At the r²SCAN+rVV10 level, HgGdKSe3 (No. 63) shows an antiferromagnetic transition temperature of 2.2 K, a magnetic transition temperature (MFA) of 5.9 K, a paramagnetic Curie–Weiss temperature of -6.9 K, a magnon band width of 0.44 meV and a fastest spin-wave speed of 0.23 km s⁻¹.
According to r²SCAN+rVV10, GdCsSiS4 (No. 19) has an antiferromagnetic transition temperature of 0.16 K, a magnetic transition temperature (MFA) of 1.2 K, a paramagnetic Curie–Weiss temperature of -0.88 K, a magnon band width of 0.11 meV and a fastest spin-wave speed of 0.023 km s⁻¹.
At the DFT (r2SCAN) level, AgCaF4 (No. 88) shows an antiferromagnetic transition temperature of 17 K, a magnetic transition temperature (MFA) of 24 K, a paramagnetic Curie–Weiss temperature of -22 K, a magnon band width of 13 meV, a fastest spin-wave speed of 8.1 km s⁻¹ and a magnon velocity (minimum) of 4.4 km s⁻¹.
According to r²SCAN+U, Fe3OF5 (No. 4) has an antiferromagnetic transition temperature of 123 K, a magnetic transition temperature (MFA) of 394 K and a paramagnetic Curie–Weiss temperature of -418 K.
According to DFT (r2SCAN), bismuth cuprate (No. 108) has an antiferromagnetic transition temperature of 104 K, a magnetic transition temperature (MFA) of 161 K, a paramagnetic Curie–Weiss temperature of -131 K, a magnon band width of 100 meV, a fastest spin-wave speed of 61 km s⁻¹ and a magnon velocity (minimum) of 9.1 km s⁻¹. Experimentally, Bi2CuO4 (P4/ncc) has a Néel temperature of 44 K.